First-principles data

According to r2SCAN, KTaS$_3$ (space group No. 221) has a D$_{calc}$ of 4.628 g cm⁻³, a ⟨d$_{NN}$⟩ of 2.621 Å, an a of 4.841 Å and an avg. NN distance at the S site (2 neighbors) of 2.421 Å.
According to r2SCAN+rVV10, RbCN (space group No. 59) has a D$_{calc}$ of 2.42 g cm⁻³ and a cohesive energy of the solid of 4.82 eV per atom. In the lab, RbCN (cubic, Fm-3m) shows a density of 2.32 g/cm³.
According to r2SCAN, RbNaBi$_2$O$_4$ (space group No. 5) has a D$_{calc}$ of 6.06 g cm⁻³ and a cohesive energy of the solid of 3.65 eV per atom.
At the r2SCAN level, KNO$_3$ (space group No. 160) shows a D$_{calc}$ of 2.22 g cm⁻³, an E$_{hull}$ (compound itself excluded from the hull) of -268 meV/atom and a cohesive energy of the solid of 3.89 eV per atom. Measurements on KNO3 (Pnma) find a cohesive energy of 1804.1 kJ/mol (298 K). Measurements on KNO3 (orthorhombic, Pnma) find a density of 2.109 g/cm³ (289 K).
According to r2SCAN+rVV10, LaAcTh$_4$ (space group No. 156) has a D$_{calc}$ of 10.63 g cm⁻³, a cohesive energy of the solid of 5.53 eV per atom and a Fermi-level density of states of 1.311 per eV per atom.
According to r2SCAN, La$_2$RhSi$_3$ (space group No. 191) has a D$_{calc}$ of 5.93 g cm⁻³, an E$_{hull}$ (compound itself excluded from the hull) of -60 meV/atom, a cohesive energy of the solid of 5.54 eV per atom and a Fermi-level density of states of 0.35 per eV per atom.
At the r2SCAN level, Na$_4$NH$_2$(NH$_2$) (space group No. 1) shows a D$_{calc}$ of 1.61 g cm⁻³ and a cohesive energy of the solid of 2.59 eV per atom.
According to r2SCAN+rVV10, Cs$_2$BaCdSb$_2$ (space group No. 26) has a D$_{calc}$ of 5.39 g cm⁻³, an E$_{hull}$ (compound itself excluded from the hull) of -6 meV/atom and a cohesive energy of the solid of 2.58 eV per atom.